{"formula": "V11Mo", "sg": "#71", "case": "(001) surface, 19.0 Å thick film", "xc": "DFT (PBEsol)", "density of states N(E) averaged over approximately EF ± 0.2 eV [states/eV per atom]": 1.551}
{"formula": "YMnNi4", "sg": "#216", "xc": "r2SCAN meta-GGA", "V/N [A^3/atom]": 13.6}
{"formula": "Y2FeCoSi2", "sg": "#115", "xc": "r2SCAN meta-GGA", "Fermi-level DOS projected onto Y 4d orbitals (per eV per Y atom)": 0.68, "Fermi-level DOS projected onto Fe 3d orbitals (per eV per Fe atom)": 0.76, "Fermi-level DOS projected onto Co 3d orbitals (per eV per Co atom)": 0.29, "Fermi-level DOS projected onto Si 3p orbitals (per eV per Si atom)": 0.19}
{"formula": "Y4TiRh5", "sg": "P4/mmm", "xc": "r2SCAN meta-GGA", "electric field gradient Vzz at Ti [×10²¹ V/m²]": 0.90, "electric field gradient asymmetry η at the titanium nucleus": 0.00, "magnitude of e²qQ/h at the Ti site [MHz]": 5.37, "maximum titanium nuclear quadrupole resonance (NQR) frequency [MHz]": 1.15}